DFT results

ZrB2 [I41/amd] | r2SCAN | phonon-limited resistivity at 300 K along the best direction 6.01 μΩ cm | ratio of the highest to the lowest resistivity by direction 1.06 | phonon-limited resistivity at 77 K by Ziman's formula in r2SCAN 0.22 μΩ cm | rise of the phonon-limited resistivity with temperature at 300 K in r2SCAN 0.560 % per K | Drude lifetime of the electrons at 300 K in r2SCAN 116 fs | plasma energy in r2SCAN 2.60 eV